Calculated properties

| Formula | Symmetry | Method | Real part of the dielectric function at 633 nm | Imaginary permittivity ε″ at 633 nm |
|---|---|---|---|---|
| Cu<sub>5</sub>Rh | C2/m, No. 12 | r²SCAN | -10 | 22 |
| Al<sub>4</sub>GaCu<sub>7</sub> | P-1, No. 2 | r²SCAN | -1.1 | 27 |
| Ga<sub>2</sub>In<sub>5</sub> | P-1, No. 2 | r²SCAN | -36 | 22 |
| La3Pt2AuIn3 | P-62m | r²SCAN | -5.8 | 18 |